First-principles data

Crystal & Space group & Method & Result \\
\hline
O$_2$PdRa & Cmcm & r2SCAN shifted to the HSE06 gap & index of refraction along a at a wavelength of 589 nm 2.26; b-axis refractive index at 589 nm 2.12; index of refraction for c-polarized light (589 nm) 2.53 \\
GaPdY & Pnma & r2SCAN & ratio of absorption cross-section to particle volume for a small sphere suspended in water at wavelengths of 400 to 700 nm 24 μm²/μm³; ratio of absorption cross-section to particle volume for a small sphere suspended in water at wavelengths of 700 to 1350 nm 5.6 μm²/μm³ \\